Computed values

Ni2IrSi (space group Fmmm) was studied in DFT-r2SCAN, where its volume scaling exponent of the magnetic moment equals 4.11 and its K equals 255 GPa. Mn₃Sc₂Si₄ (space group P2₁/c, No. 14) was studied in DFT-r2SCAN, where its volume scaling exponent of the magnetic moment equals 1.79 and its K equals 86.4 GPa. Within DFT-r2SCAN, GaCo₆Fe (space group P-6m2, No. 187) is found to have a volume scaling exponent of the magnetic moment of 0.69 and a K of 191 GPa. Within DFT-r2SCAN, PtCoFeV (space group Pmmm, No. 47) is found to have a volume scaling exponent of the magnetic moment of 1.39 and a K of 184 GPa. RuMnCaO₆ (space group P312, No. 149) was studied in r2SCAN+U, where its volume scaling exponent of the magnetic moment equals 0.26 and its K equals 102 GPa. Within DFT-r2SCAN, Mg₆La₅Ca (space group Cmmm, No. 65) is found to have a volume scaling exponent of the magnetic moment of 5.63 and a K of 32.0 GPa. Within DFT-r2SCAN, HfSc₂P₂ (space group P4/mbm, No. 127) is found to have a volume scaling exponent of the magnetic moment of 2.56 and a K of 114 GPa. CoCrNb (space group Amm2, No. 38) was studied in DFT-r2SCAN, where its volume scaling exponent of the magnetic moment equals 3.36 and its K equals 200 GPa. Within DFT-r2SCAN, V6Ni16Si7 (space group Fm-3m) is found to have a volume scaling exponent of the magnetic moment of 2.22 and a K of 202 GPa. ZrY₁₄La (space group P4/mmm, No. 123) was studied in DFT-r2SCAN, where its volume scaling exponent of the magnetic moment equals 0.62 and its K equals 40.0 GPa. Ni₅ScP₂ (space group Immm, No. 71) was studied in DFT-r2SCAN, where its volume scaling exponent of the magnetic moment equals 3.31 and its K equals 185 GPa. Within DFT-r2SCAN, AuNi₂Mn (space group P4/mmm, No. 123) is found to have a volume scaling exponent of the magnetic moment of 0.55 and a K of 171 GPa.